Computed values

Rb2AgSnBr5 in Cmc21
functional: r²SCAN+rVV10
unit cell volume (Z = 4): 1183 Å³